Simulation summary

| formula | space group | method | remark | result |
|---|---|---|---|---|
| pyrochlore Bi2Sn2O7 | - | r2SCAN+rVV10 | - | conventional cell volume 1192 Å³; number of formula units Z 8 |
| rhombohedral BeB12N2 | R-3m, #166 | r2SCAN+rVV10 | - | conventional cell volume (hexagonal axes, Z = 3) 322.6 Å³; volume per atom 7.170 Å³ |
| monoclinic HgMoO4 | P2/c, #13 | r2SCAN meta-GGA | - | unit cell volume (Z = 2) 156.2 Å³ |
| tetragonal MoIr2Ga | P4/mmm, #123 | PET-OMat-S (machine-learned potential) | - | unit cell volume 58.53 Å³; number of atoms in the cell 4; volume per atom 14.63 Å³ |
| tetragonal Sr2ScUO6 | I4/m, #87 | DFT (PBE) | - | volume of the conventional unit cell 293.0 Å³; number of atoms in the cell 20; volume per atom 14.65 Å³ |
| cubic VO | - | DFT (PBEsol) | - | unit cell volume (Z = 4) 73.59 Å³ |
| tetragonal Mg3Au4Al | P4/mmm, #123 | r2SCAN+D3(BJ)-ATM+SOC | - | unit cell volume 134.2 Å³; number of atoms in the cell 8 |
| rock-salt ZnO | Fm-3m, #225 | SevenNet-l3i5 (machine-learned potential) | - | unit cell volume 81.63 Å³; number of atoms in the cell 8; volume per atom 10.20 Å³ |
| Sb2Te3 | R-3m | PET-OMat-S+D3(BJ) (machine-learned potential) | - | cell volume (hexagonal axes) 479.5 Å³; number of atoms in the cell 15 |
| Li4GaAl3O8 | R-3m | r2SCAN meta-GGA | - | unit-cell volume (hexagonal axes) 389.8 Å³; number of formula units Z 3 |
| tetragonal CaPbTi2O6 | P4/mmm, #123 | SevenNet-l3i5 (machine-learned potential) | - | cell volume V 121.1 Å³; number of atoms in the cell 10; volume per atom 12.11 Å³ |
| cubic Gd3Ga5O12 | Ia-3d, #230 | BLYP | - | unit cell volume 2018 Å³; number of atoms in the cell 160 |
| orthorhombic Au3AgSn4 | Pmma, #51 | MACE-MPA-0 (machine-learned potential) | - | conventional cell volume (Z = 2) 382.6 Å³ |
| orthorhombic Mg2Cu2SnSb | Pmn2_1, #31 | r2SCAN meta-GGA | - | unit cell volume 235.0 Å³; number of formula units Z 2 |
| Si3P4 | P63/m | PET-OMat-S (machine-learned potential) | - | cell volume 304.9 Å³; number of formula units Z 2 |
| hcp Pd | - | DFT (PBEsol) | - | conventional cell volume 29.23 Å³; number of atoms in the cell 2 |
| rhombohedral La4Zn2Mg | R-3m, #166 | r2SCAN+SOC | - | volume of the conventional unit cell (hexagonal axes, Z = 3) 621.6 Å³; volume per atom 29.60 Å³ |
| monoclinic Ti7Cl16 | P2_1/c, #14 | r2SCAN+U | - | volume of the unit cell (Z = 2) 1117 Å³; volume per atom 24.29 Å³ |
| monoclinic Tl2Te3 | Cc, #9 | SCAN | - | conventional cell volume (20 atoms) 709.2 Å³ |
| monoclinic Te | C2/m, #12 | r2SCAN+D3(BJ) | doubtful: it relaxed to a cell whose proportions differ from the given one's by over 8% | conventional cell volume (6 atoms) 191.6 Å³; volume per atom 31.93 Å³ |
| BaSrZr2O6 | I4/mmm | DFT (PBEsol) | - | cell volume 288.6 Å³; number of formula units Z 2 |
| tetragonal La2PtCuN | P4/mmm, #123 | HSE06 hybrid DFT | - | cell volume V 100.8 Å³; number of atoms in the cell 5 |
| LaLuV2O8 | I-4m2 | PBEsol+U | - | unit cell volume 334.1 Å³; number of formula units Z 2; volume per atom 13.92 Å³ |
| triclinic Mn7FeNO17 | P1, #1 | r2SCAN+U | - | cell volume (26 atoms) 275.9 Å³; volume per atom 10.61 Å³ |